First-principles data

[PBE] monoclinic yttrium oxytungstate (Y₂WO₆) (space group P2₁, No. 4): conventional cell volume (Z = 2) = 244.3 Å³, volume per atom = 13.57 Å³
[r2SCAN] monoclinic CdHgZn₃S₃Te₂ (space group Cm, No. 8): conventional cell volume = 502.5 Å³, number of formula units Z = 2, volume per atom = 25.13 Å³